{"formula": "amorphous Si–Al–O–N (20 at.% Si, 18.5 at.% Al, 49.2 at.% O and 12.3 at.% N)", "xc": "r2SCAN+rVV10", "remark": "a learned potential made the glass; this method failed its lab check; its conductivities tend to be low", "Allen–Feldman thermal conductivity κAF at T = 600 K [W/mK]": 1.37}
{"formula": "amorphous Ba16.5Al14.4Hf10.3O58.8", "xc": "r2SCAN+rVV10", "remark": "a learned potential made the glass; this method failed its lab check; its conductivities tend to be low", "Allen–Feldman thermal conductivity κAF at T = 100 K [W/mK]": 0.307, "Allen–Feldman thermal conductivity κAF at T = 150 K [W/mK]": 0.397, "Allen–Feldman thermal conductivity κAF at T = 200 K [W/mK]": 0.460, "Allen–Feldman thermal conductivity κAF at T = 250 K [W/mK]": 0.504, "Allen–Feldman thermal conductivity κAF at T = 400 K [W/mK]": 0.576, "Allen–Feldman thermal conductivity κAF at T = 500 K [W/mK]": 0.599}